{"formula": "RhPtZnIn", "sg": "Pmmm", "xc": "r2SCAN", "electric field gradient Vzz at Rh [×10²¹ V/m²]": 3.73, "rhodium electric field gradient (EFG) asymmetry parameter": 0.60, "electric field gradient Vzz at Zn [×10²¹ V/m²]": -2.13, "zinc electric field gradient (EFG) asymmetry parameter": 0.33, "abs(CQ) for Zn [MHz]": 6.28, "position of the highest-frequency peak in the zinc NQR spectrum [MHz]": 1.84}